With r2SCAN+rVV10 with HSE06 band edges, we obtain for a missing Ge atom (v_Ge) in Cs2GeCl6 (Fm-3m, No. 225) (in the growth limit that most favours this defect) a formation energy (charge +2, Fermi level at VBM) of 3.44 eV, a formation energy (charge +1, Fermi level at VBM) of 4.21 eV, a formation energy (charge 0, Fermi level at VBM) of 5.14 eV, a formation energy (charge -1, Fermi level at VBM) of 7.10 eV, a formation energy (charge -2, Fermi level at VBM) of 10.13 eV and a formation energy (charge -3, Fermi level at VBM) of 14.57 eV. With r2SCAN with HSE06 band edges, we obtain for Mg-site Sc (Sc_Mg) in MgSeO3 (Pnma, No. 62) (in the growth limit that most favours this defect) a formation energy (charge +1, Fermi level at VBM) of -1.26 eV, a formation energy (charge 0, Fermi level at VBM) of 2.69 eV and a formation energy (charge -1, Fermi level at VBM) of 5.61 eV. Calculations on Cl on O's site in Lu2Si2O7 (C2/m) (site 8j at 0.24 0.15 0.22, in the growth that favours it most) with r2SCAN with HSE06 band edges yield a formation energy (charge +1, Fermi level at VBM) of -1.68 eV, a formation energy (charge 0, Fermi level at VBM) of 3.55 eV and a formation energy (charge -1, Fermi level at VBM) of 8.13 eV. Calculations on a Sn antisite on the Mg site (Sn_Mg) in LiNbO3-type MgSnO3 (in the growth limit that most favours this defect) with r2SCAN with HSE06 band edges (remark: further charges may be stable) yield a formation energy (charge +2, Fermi level at VBM) of -5.67 eV. Calculations on Cr on Bi's site in BaBiBS4 (C2/m) (in the growth that favours it most) with r2SCAN with HSE06 band edges yield a formation energy (charge +3, Fermi level at VBM) of -1.68 eV, a formation energy (charge +2, Fermi level at VBM) of -0.97 eV, a formation energy (charge +1, Fermi level at VBM) of 0.40 eV, a formation energy (charge 0, Fermi level at VBM) of 1.11 eV and a formation energy (charge -1, Fermi level at VBM) of 2.77 eV. With r2SCAN with HSE06 band edges, we obtain for Ba-site K (K_Ba) in Ba4RhSbO8 (Cmmm, No. 65) (Wyckoff position 4j (0, 0.14, 0.5), chemical potential limit giving the lowest defect formation energy) (remark: further charges may be stable) a formation energy (charge -1, Fermi level at VBM) of 1.60 eV. With r2SCAN with HSE06 band edges, we obtain for Rh-site Co (Co_Rh) in RhSbS3 (Pnma, No. 62) (in the growth limit that most favours this defect) a formation energy (charge 0, Fermi level at VBM) of 0.14 eV and a formation energy (charge -1, Fermi level at VBM) of 1.14 eV. With r2SCAN with HSE06 band edges, we obtain for K on Ba's site in BaAl2O(BO3)2 (R32) (in the growth that favours it most) (remark: further charges may be stable) a formation energy (charge 0, Fermi level at VBM) of 1.73 eV and a formation energy (charge -1, Fermi level at VBM) of 3.25 eV. Calculations on O on Se's site in Rb2Se2 (P-62m) (site 2e at 0 0 0.3, in the growth that favours it most) with r2SCAN+rVV10 with HSE06 band edges yield a formation energy (charge +1, Fermi level at VBM) of 0.56 eV, a formation energy (charge 0, Fermi level at VBM) of 1.17 eV, a formation energy (charge -1, Fermi level at VBM) of 3.23 eV and a formation energy (charge -2, Fermi level at VBM) of 4.83 eV. With r2SCAN with HSE06 band edges, we obtain for interstitial O (O_i) in epsilon-Bi2O3 (Pccn, No. 56) (in the growth limit that most favours this defect) (remark: further charges may be stable) a formation energy (charge +1, Fermi level at VBM) of 1.23 eV, a formation energy (charge 0, Fermi level at VBM) of 1.81 eV and a formation energy (charge -2, Fermi level at VBM) of 4.41 eV. Calculations on an interstitial Co atom (Co_i) in 3C-SiC (F-43m, No. 216) (in the growth limit that most favours this defect) with r2SCAN with HSE06 band edges yield a formation energy (charge +3, Fermi level at VBM) of 3.06 eV, a formation energy (charge +2, Fermi level at VBM) of 3.51 eV, a formation energy (charge +1, Fermi level at VBM) of 3.60 eV, a formation energy (charge 0, Fermi level at VBM) of 5.01 eV and a formation energy (charge -1, Fermi level at VBM) of 6.82 eV. Calculations on Bi-site Sn (Sn_Bi) in Bi2In4S9 (P-3c1, No. 165) (in the growth limit that most favours this defect) with r2SCAN with HSE06 band edges yield a formation energy (charge +1, Fermi level at VBM) of -0.80 eV and a formation energy (charge -1, Fermi level at VBM) of 1.66 eV.